Computed values

[r2SCAN, with independent particles] tetragonal CoLaSb₂ [P4/nmm]: extinction coefficient k of the film at 193 nm = 2.08, optical constant n of the film at a wavelength of 193 nm = 1.62, thickness needed to block 193 nm light to OD 3 = 52 nm
[r2SCAN, with independent particles] hexagonal GaY₆Si₂ [P-62m]: extinction coefficient k of the film at 193 nm = 1.97, optical constant n of the film at a wavelength of 193 nm = 1.50